crystal	case	functional	remark	minimum stable defect charge q [e]
monoclinic zirconium(IV) oxide	carbon replacing oxygen (CO)	DFT-HSE06	shallow levels aren't counted	-2